Ni2PdS4 (Fd-3m)
functional: r2SCAN
unscreened intraband plasma energy: 3.02 eV
first (lowest) plasmon energy: 4.75 eV
transparency bandwidth above the plasmon resonance: 0.00 eV
plasmonic figure of merit −ε′/ε″ at 633 nm: 0.31
solar absorptance of an opaque sample: 43 %
luminous transmittance T_lum for a 10 nm thin film: 31 %

CuHgZnGaTe4 (I-4), temperature: 300
functional: derived from AMSET without the carriers' screening of phonons (r2SCAN's bands fitted to HSE06's, with spin-orbit coupling), and from the phonons' Boltzmann equation (r2SCAN)
dimensionless figure of merit at 900 K, optimized over hole concentration, with the phonon thermal conductivity scaled from 300 K: 1.26

rock-salt TiC (Fm-3m), (111) surface, ending in half a plane of Ti over C
functional: r2SCAN
surface energy per unit area: 4.60 J/m^2
observed: TiC (Fm-3m): mean surface energy = 1.19 J/m² (polycrystal)

tetragonal LuHfZr2N (P4/mmm)
functional: r2SCAN
electronic DOS in a window of about ±0.2 eV centered on the Fermi energy: 0.867 states/eV per atom
ħω_p (directional average): 3.631 eV
basal-plane Drude plasma energy ħω_p: 3.805 eV
c-axis Drude plasma frequency: 3.256 eV
directionally averaged resistivity–mean free path product: 13.54 10⁻¹⁶ Ω m²
ρλ figure of merit for basal-plane transport: 12.18 10⁻¹⁶ Ω m²

monoclinic RbLiCrCl6 (C2)
functional: r2SCAN+U+rVV10
E_hull: 127 meV atom⁻¹
D_calc: 2.43 g cm⁻³

tetragonal HfFe4P2 (P4_2/mnm)
functional: r2SCAN
Hf 5d partial density of states at the Fermi level per eV per Hf atom: 0.35
Fe 3d partial density of states at the Fermi level per eV per Fe atom: 0.74
P 3p partial density of states at the Fermi level per eV per P atom: 0.15

LiH3As2O7 (C2/m), holes
functional: r2SCAN+SOC
remark: The holes are so heavy that they may hop rather than move in bands, which the calculation assumes
Seebeck coefficient at 300 K and a carrier concentration of 1e+18 cm⁻³: 782 μV K⁻¹
Seebeck coefficient at 300 K and a carrier concentration of 1e+19 cm⁻³: 583 μV K⁻¹
Seebeck coefficient at 300 K and a carrier concentration of 1e+20 cm⁻³: 385 μV K⁻¹
Seebeck coefficient at 300 K and a carrier concentration of 1e+21 cm⁻³: 188 μV K⁻¹

BaSrMgAs2 (Cmc21)
functional: r2SCAN+rVV10
E_hull: 50 meV atom⁻¹
cohesive energy of the solid: 3.67 eV atom⁻¹
D_calc: 4.38 g cm⁻³